DFT results

We ran hybrid DFT (HSE06) on Pb₅CdSeTe₅ in P3m1, trigonal and found that its cell volume (12 atoms) is 390.2 Å³.